Computed values

Crystal; Symmetry; System; Functional; Frequency at which the normalised accumulated lattice thermal conductivity for 100 nm crystallites reaches 50% [1/cm]; Frequency at which the normalised accumulated lattice thermal conductivity for 100 nm crystallites reaches 90% [1/cm]
Hf2N2Se; P-3m1; at 300 K; r²SCAN; 109; 196
cobalt manganese scandium oxide (CoMnSc2O6); #14; at 300 K; r2SCAN+U; 100; 330
YHfSbO6; #163; at 600 K; r²SCAN; 70; 257
yttrium gold oxide (Y3AuO6); #2; at 600 K; r²SCAN; 79; 312
RhOF; #59; at 300 K; r2SCAN+rVV10; 147; 247
strontium aluminum arsenide (Sr3Al2As4); #15; at 600 K; r2SCAN+rVV10; 45; 134
manganese tantalum sulfide (MnTa2S6); #12; at 600 K; r2SCAN+rVV10; 64; 170
half-Heusler DyPtSb; -; at 600 K; r²SCAN; 65; 139